Simulation summary

Q: What does HISS give for Zr2OsCo [R-3m] (remark: not the ground state)?
A: The theoretical band gap is 0.00 eV.

Task: estimate the r2SCAN+U result for monoclinic FeSrTeO₆ [C2, No. 5].
Answer: magnetic moment 0.44 μB/atom